Computed values

HSE06 hybrid DFT gives Pb4O2SBr2 (C2/m) a calculated direct band gap of 2.44 eV, a calculated E_g (with SOC) of 2.16 eV and a calculated smallest same-k valence-to-conduction gap with SOC of 2.18 eV.

HSE06 hybrid DFT predicts that UTlH2F8 (P-1) has a calculated direct band gap of 4.26 eV.

HSE06 hybrid DFT predicts that AcHAt2 (R3m) has a calculated direct band gap of 3.88 eV, a calculated E_g (with SOC) of 3.11 eV and a calculated smallest same-k valence-to-conduction gap with SOC of 3.11 eV.

HSE06 hybrid DFT gives In2MgCu2S5 (Cm) a calculated direct band gap of 1.29 eV.

HSE06 hybrid DFT predicts that NiMgRb2H6 (P-3m1) has a calculated direct band gap of 2.85 eV.

HSE06 hybrid DFT predicts that PaHI2 (R3m) has a calculated direct band gap of 0.35 eV.

HSE06 hybrid DFT gives (XeF2)(N2O4) (P-1) a calculated direct band gap of 4.16 eV, a calculated E_g (with SOC) of 3.99 eV and a calculated smallest same-k valence-to-conduction gap with SOC of 4.18 eV.

HSE06 hybrid DFT predicts that Fe2CuRbCl8 (C2/m) has a calculated direct band gap of 1.82 eV.

HSE06 hybrid DFT gives ferrosilite (FeSiO3) (Pbca) a calculated direct band gap of 3.22 eV.

HSE06 hybrid DFT predicts that InSe3 (P1) has a calculated direct band gap of 1.54 eV and a calculated E_g (with SOC) of 1.39 eV.

r2SCAN+rVV10 predicts that Sb(BO3)(TeO3) (P3) has a calculated direct band gap of 3.36 eV.

HSE06 hybrid DFT predicts that BaCu2(PO4)2 (P-1) has a calculated direct band gap of 3.99 eV.